Calculated properties

amorphous HfO2–La2O3 (96.4 mol% HfO2, 3.6 mol% La2O3) by r2SCAN+rVV10 (remark: a learned potential made the glass) → phonon entropy Sph (T = 300 K) 2.50 k_B per atom, zero-point energy 66.3 meV atom⁻¹
Mo3NiPt2 (Pmma, No. 51) by PBEsol, quasi-harmonic to first order, at constant pressure, with the electrons' part, if any → Cp at 300 K (PBEsol) 145.8 J/(mol K)
IrPd2 (Pnma, No. 62), lattice parameters set to CoPd2 values by PBEsol+DMFT → electronic specific heat coefficient 9.228 mJ/(mol K²)
CoPt2Ni5 (Cmmm) by PBEsol+DMFT → electronic specific heat coefficient 114.40 mJ/(mol K²)
TiMoIr2Co4 (Amm2, No. 38) by PBEsol+DMFT → electronic specific heat coefficient 21.240 mJ/(mol K²)
NbPtSi (Pnma, No. 62) by PBEsol+DMFT → electronic specific heat coefficient 4.320 mJ/(mol K²)
MnIn2SnO6 (R3, No. 146) by r2SCAN+U → molar heat capacity at constant volume at 50 K 29 J/(mol K), molar heat capacity at constant volume at 100 K 81 J/(mol K), molar heat capacity at constant volume at 200 K 158 J/(mol K), molar heat capacity at constant volume at 298 K 197 J/(mol K), molar heat capacity at constant volume at 600 K 234 J/(mol K), molar heat capacity at constant volume at 1000 K 244 J/(mol K)
HfTi2Zn3 (P-3m1, No. 164) by PBEsol+DMFT → electronic specific heat coefficient 3.486 mJ/(mol K²)
AlTiO3 (P1, No. 1) by r2SCAN+U → molar heat capacity at constant volume at 50 K 3.5 J/(mol K), molar heat capacity at constant volume at 100 K 21.0 J/(mol K), molar heat capacity at constant volume at 200 K 62.0 J/(mol K), molar heat capacity at constant volume at 298 K 87.0 J/(mol K), molar heat capacity at constant volume at 600 K 113.0 J/(mol K), molar heat capacity at constant volume at 1000 K 120.5 J/(mol K)
La6Pd2Sn (Immm, No. 71) by DFT (r2SCAN) → ΔE_hull 63 meV atom⁻¹, E_coh 4.47 eV/atom, DOS at the Fermi level 0.93 per eV per atom, unenhanced Sommerfeld coefficient γ 19.80 mJ/(mol K²), crystallographic density Dx 6.83 g/cc, heat of formation with spin-orbit effects included -0.577 eV/atom
Ni4PtAl5 (P4/mmm) by PBEsol+DMFT → electronic specific heat coefficient 9.75 mJ/(mol K²)
Cs3NaCd2F9 (P-3m1, No. 164) by DFT (r2SCAN) → ΔE_hull 2 meV atom⁻¹, E_coh 3.50 eV/atom, DOS at the Fermi level 0.23 per eV per atom, unenhanced Sommerfeld coefficient γ 8.1 mJ/(mol K²), crystallographic density Dx 5.11 g/cc